With r2SCAN, we obtain for CeGdAs (I4/mmm) an unscreened intraband plasma energy of 3.07 eV, a minimum unscreened plasma energy over polarizations of 1.34 eV, a lowest volume plasmon energy E_p of 13.53 eV, a solar absorptance of an opaque sample of 49 %, a luminous transmittance of a 10 nm thick film of 33 % and a width of the hyperbolic region of 0.00 eV.
Calculations on ThCuAsO (P4/nmm) with r2SCAN yield a magnitude of C_Q(Cu) of 1.48 MHz, a highest nuclear quadrupole resonance frequency of copper of 0.741 MHz, a main component V_zz of the EFG tensor at As of 1.96 ×10²¹ V/m², a η_Q(As) of 0.00, a magnitude of C_Q(As) of 14.8 MHz and a highest nuclear quadrupole resonance frequency of arsenic of 7.38 MHz.
With r2SCAN, we obtain for ordered TaGa0.5Al0.5 (Cmcm) an unscreened intraband plasma energy of 2.91 eV, a minimum unscreened plasma energy over polarizations of 2.52 eV, a lowest volume plasmon energy E_p of 19.72 eV, a solar absorptance of an opaque sample of 44 %, a luminous transmittance of a 10 nm thick film of 21 % and a width of the hyperbolic region of 0.00 eV.
Calculations on Sc3Sb2Te (C2/m) with rev-vdW-DF2 yield a DOS near E_F (about ±0.4 eV) of 0.443 states/eV per atom.
Calculations on Tb2ReC2 (Pnma) with phonons alone in r2SCAN, at 300 K yield an electron MFP at 300 K from r²SCAN of 6.2 nm.
With r2SCAN, we obtain for a (101)-oriented surface of Sr2MgRhO6 (I4/m) (outermost layer half a layer of Mg, subsurface O, from the bulk band edges) an E_vac − E_CBM of 4.2 eV.
Calculations on H_i in GaTeF (Pm) (at the chemical potential limit most favorable to the defect) with r2SCAN+rVV10 with HSE06 band edges yield a defect formation energy at the valence band maximum (q = -1) of 3.80 eV.
Calculations on La4YON4 (C2/m) with r2SCAN+rVV10 yield a cell volume per atom of 17 Å³ per atom.
With r2SCAN, we obtain for Li2MoO3(TeO3) (P21/c) an rms displacement of Te along the a axis at 298 K of 0.074 Å, a r.m.s. amplitude of vibration of tellurium parallel to the b axis at 298 K of 0.084 Å, a root mean square atomic displacement (Te, ∥ c, 298 K) of 0.084 Å, an rms displacement of O along the a axis at 298 K of 0.100 Å, a r.m.s. amplitude of vibration of oxygen parallel to the b axis at 298 K of 0.109 Å and a root mean square atomic displacement (O, ∥ c, 298 K) of 0.105 Å.
With r2SCAN+rVV10, we obtain for Tl3Y3HfS8 (R-3m) a main component V_zz of the EFG tensor at Tl of -8.95 ×10²¹ V/m², a η_Q(Tl) of 0.09, a main component V_zz of the EFG tensor at Y of 2.74 ×10²¹ V/m², a η_Q(Y) of 0.18, a main component V_zz of the EFG tensor at Hf of 0.81 ×10²¹ V/m² and a η_Q(Hf) of 0.00.
Calculations on 87R-SiC with HSE06 + spin-orbit coupling yield a maximum hole effective mass over all directions of 2.9 m0, a valence band DOS mass of 1.9 m0 and a hole effective density of states (Nv) at 300 K of 6.4e+19 cm⁻³. In experiments on SiC (phase not stated), the hole mass is 1 m_e (mean value).
With r2SCAN shifted to the HSE06 gap, we obtain for CuMg2TeO6 (P1) a refractive index at 589 nm for light polarized at 60° to b of 1.85, a refractive index at 589 nm for light polarized at 31° to b of 1.92 and a n(589 nm) at 34° from c of 1.93.
With r2SCAN, we obtain for neutral Va_Ag in beta′-AgCd (Ag-rich limit) a formation energy before relaxation of 0.54 eV and a change in total magnetization of 0.0 Bohr magnetons.
With r2SCAN+rVV10, we obtain for RbAuBr3 (C2/m) a main component V_zz of the EFG tensor at Rb of -0.93 ×10²¹ V/m², a η_Q(Rb) of 0.97, a magnitude of C_Q(Rb) of 3.01 MHz and a highest nuclear quadrupole resonance frequency of rubidium of 1.72 MHz.
Calculations on ordered Ba1.5Sr0.5Ni (C2/m) with r2SCAN+rVV10 yield a μ_0M_s of 0.001 T and a degree of spin polarisation at the Fermi energy of -2 %.
With r2SCAN+U, we obtain for a (110)-oriented surface of double perovskite Ba2NiMoO6 (Fm-3m) (outermost layer 2 O, subsurface Ba2NiMoO2) a μ_loc (topmost Ni atoms) of 1.59 Bohr magnetons.
With r2SCAN, we obtain for Y3IrAg2 (Cmmm) a compression modulus of 87 GPa.
With r2SCAN, we obtain for SiPS (Pnna) a magnetic moment per atom of 0.0 μ_B/atom.
With r2SCAN+U, we obtain for Ca4Fe9O17 (P1) an elastic stiffness constant C11 of 236 GPa, an elastic stiffness constant C12 of 115 GPa, an elastic stiffness constant C13 of 92.1 GPa, an elastic stiffness constant C22 of 234 GPa, an elastic stiffness constant C23 of 93.2 GPa and an elastic stiffness constant C33 of 238 GPa.
With r2SCAN+rVV10, we obtain for K2As3 (Fmmm) a G-modulus of 9.3 GPa, a tensile modulus of 23.9 GPa, a Poisson's ratio (μ) of 0.28, a theoretical density of 3.27 g/cc, a bulk modulus of 17.1 GPa and a universal elastic anisotropy index of 0.75.
Calculations on SrAgSi3 (I4mm) ((110) in-plane biaxial strain of +1.2%) with PET-MAD-S 1.6 (machine-learned potential) yield an E(ε) − E(0) of 1.783 meV per atom and an average in-plane stress (σ_xx + σ_yy)/2 (tensile > 0) of 1.210 GPa.
Calculations on (H3O)2SnF6·2H2O (P21/c) with r2SCAN+rVV10 yield a main component V_zz of the EFG tensor at Sn of -5.83 ×10²¹ V/m² and a η_Q(Sn) of 0.57.
With r2SCAN, we obtain for Sr2MgZn2Sn2(PO4)4 (P1) a K/μ of 1.74, a longitudinal wave speed c_L of 4.55 km s⁻¹, a transverse sound velocity of 2.60 km s⁻¹, an average acoustic velocity of 2.88 km s⁻¹, a Debye temperature T_D of 352 K and a minimum lattice contribution to the thermal conductivity of 0.91 W/m-K.
With HSE06, we obtain for Mg2HfTiN4 (P2/m) (+1% uniaxial strain parallel to [001]) a maximum first-shell bond length around magnesium of 2.283 Å and a mean lateral strain ε_lat of -0.170 %.